Calculated properties

According to PBE+D3(BJ), In2NP (P-6m2) has a conventional cell volume (4 atoms) of 97.44 Å³.

At the DFT-r2SCAN level, tetragonal LiCa2Si2 (P4/mbm, #127) shows a conventional cell volume of 237.0 Å³ and a number of atoms in the cell of 10.

At the PBE0 level, CuAl7W12O48 (P1) shows a conventional cell volume of 1060 Å³ and a number of formula units Z of 1.

According to DFT-r2SCAN, tetragonal WPt3 (I4/mmm, #139) has a conventional cell volume of 121.5 Å³ and a number of atoms in the cell of 8.

According to DFT-r2SCAN, hexagonal Cu3Sn (P63/mmc, #194) has a conventional cell volume of 112.3 Å³, a number of formula units Z of 2 and a volume per atom of 14.04 Å³.

At the r2SCANh level, triclinic BiZrO4 (P-1, #2) shows a conventional cell volume (Z = 4) of 315.6 Å³.

According to DFT-PBEsol, tetragonal Zr2RuSi2 (P4/mbm, #127) has a conventional cell volume of 163.3 Å³, a number of atoms in the cell of 10 and a volume per atom of 16.33 Å³.

At the r2SCAN+rVV10 level, TiVSi4 (F222) shows a conventional cell volume (24 atoms) of 315.8 Å³ and a volume per atom of 13.16 Å³.

According to r2SCAN+rVV10, monoclinic mercuric tungstate (C2/c, #15) has a conventional cell volume of 319.9 Å³ and a number of atoms in the cell of 24.

According to DFT-r2SCAN, cubic InGa7As8 (F-43m, #216) has a conventional cell volume of 1500 Å³ and a number of atoms in the cell of 64.

According to r2SCAN+rVV10, YBiO (P-1) has a conventional cell volume (Z = 26) of 1700 Å³.

At the r2SCAN+D3 level, tetragonal RbSn2Br5 (I4/mcm, #140) shows a conventional cell volume (32 atoms) of 1035 Å³.

At the PET-OMat-S (machine-learned potential) level, monoclinic Cu2ZnSiS3Te (Cc, #9) shows a conventional cell volume (32 atoms) of 654.2 Å³ and a volume per atom of 20.44 Å³.

At the DFT (LDA) level, trigonal CdZnSe2 (P3m1, #156) shows a conventional cell volume of 98.27 Å³ and a number of formula units Z of 1.

At the DFT-PBEsol level, monoclinic Ba6Ca7 (C2/m, #12) shows a conventional cell volume of 1254 Å³, a number of formula units Z of 2 and a volume per atom of 48.25 Å³.

According to OFR2, orthorhombic NbWAu2 (Pmmm, #47) has a conventional cell volume of 66.04 Å³, a number of formula units Z of 1 and a volume per atom of 16.51 Å³.